Computed values

PBEsol run on Cu₃Co (No. 12) (remark: another spin order may be lower) finished: magnetic moment = 1.38 μB per formula unit
r2SCAN+rVV10 run on MgB₂C₂ (No. 60) finished: total spin moment per formula unit = 0.00 μB
optB86b-vdW run on Sn₃SrSe₄ (No. 166) finished: magnetic moment = 0.00 μB per formula unit
WC run on MgMn2O3 (C2/m) finished: magnetic moment = 0.00 μB/formula unit
r2SCAN+rVV10 run on barium iodate (No. 9) finished: net magnetic moment = 0.00 μB/formula unit
r2SCAN run on FeMn (No. 221) (remark: other calculations of this phase find no net moment) finished: net moment per formula unit = 3.44 μB
OFR2 run on NiMg₂O₃ (No. 71) finished: magnetic moment = 0.00 μB/formula unit
r2SCAN run on PuSc₂MnO₈ (No. 65) finished: magnetic moment = 5.00 μB/formula unit
r2SCAN+D3(BJ) run on PdNO₂F₆ (No. 65) (remark: another spin order may be lower) finished: magnetic moment = 1.0 μB per formula unit
r2SCAN+rVV10 run on SFRO (No. 87) (remark: doubtful) finished: total magnetic moment = 3.0 μB/formula unit
PBEsol+SOC run on HoRh2B2C (I4/mmm) (remark: not the ground state) finished: net moment = 3.68 μB per formula unit
PBE run on CsCl-type PtHf finished: magnetic moment = 0.00 μB per formula unit
r2SCAN run on V₂CoNaO₆ (No. 12) (remark: another spin order may be lower) finished: net magnetic moment = 2.0 μB/formula unit
r2SCAN+rVV10 run on Ru₂AuAgSe₅ (No. 160) (remark: the magnetic order is undecided) finished: total spin moment per formula unit = 0.00 μB
PBE run on L21 AlFe₂Cr (remark: other calculations of this phase find no net moment) finished: total magnetic moment = 0.96 μB/formula unit
r2SCAN+U run on HfTi3O5 (P3) (remark: the magnetic order is undecided) finished: total spin moment = 1.90 μB/formula unit